Compound & Symmetry & System & Method & Remark & Result \\
\hline
Li3RhH4 & Cmcm, #63 & neutral vacant hydrogen site (site 2 of 2), relative to the pure elements, supercell of 48 atoms & MACE-MPA-0 (machine-learned potential) & - & formation energy E_f 1.23 eV \\
CsZn2(BO3)Cl2 & R32, #155 & - & r2SCAN meta-GGA & - & per-atom electron population of the occupied Cs(5p) states 6.0; band center ε_5p − E_VBM of occupied Cs states -6.36 eV; per-atom electron population of the occupied Zn(3d) states 10; band center ε_3d − E_VBM of occupied Zn states -4.12 eV; per-atom electron population of the occupied B(2p) states 1.0; band center ε_2p − E_VBM of occupied B states -4.36 eV \\
ordered LiBaAs0.5P0.5 & P-6m2, #187 & - & r2SCAN meta-GGA & - & r2SCAN Eg w/o SOC 1.33 eV \\
LaY3Mg & C2/m, #12 & - & r2SCAN meta-GGA & - & magnetic moment 0.00 μ_B/atom \\
MgZrN2 & I41/amd, #141 & nitrogen self-interstitial & HSE06 hybrid DFT & further charges may be stable & (3+/2+) triple donor level above the valence band 0.13 eV; (3+/2+) triple donor level below the conduction band 1.47 eV; (2+/+) double donor level above the valence band 0.49 eV; (2+/+) double donor level below the conduction band 1.10 eV; (+/0) donor level above the valence band 0.76 eV; (+/0) donor level below the conduction band 0.84 eV \\
ordered Mg0.6Zn0.4S0.6Se0.4 & R3m, #160 & - & DFT (PBEsol) & - & calculated E_gap 1.96 eV \\
C13H19ClO4 & P21 & - & r2SCAN+rVV10 & - & ΔHf -0.28 eV atom⁻¹ \\
La2Cu2O5 & C2/c, #15 & (001) facet, terminated by Cu over CuO2, from the bulk band edges & HSE06 hybrid DFT & - & conduction band minimum below the vacuum level 2.83 eV \\
AgSnCl3 & R-3, #148 & - & DFT (PBEsol) & without LO-TO splitting & highest phonon wavenumber at q = 0 (without LO–TO splitting) 224 cm⁻¹ \\
Lu2CuO4 & I4/mmm & - & r2SCAN and HSE06 & - & wavenumber ν̃ of the most intense IR line 284 cm⁻¹; intensity of the strongest IR band 1387 km/mol; total intensity of the IR-active modes 4914 km/mol; highest LO frequency of the IR-active modes 729 cm⁻¹ \\
Ni(C2H8N2)(C2O4) & C2/m, #12 & - & r2SCAN+rVV10 shifted to the HSE06 gap & - & static index of refraction (electronic only) 1.66; high-frequency dielectric constant 2.77; refractive index at a wavelength of 589 nm 1.69; Δn(λ → ∞) 0.212; birefringence at a wavelength of 589 nm 0.229; Abbe number 41 \\
AuBiS2 & R-3m, #166 & -0.75% isotropic strain within the (0001) plane & r2SCAN meta-GGA & without LO-TO splitting & highest phonon wavenumber at q = 0 (without LO–TO splitting) 392 cm⁻¹ \\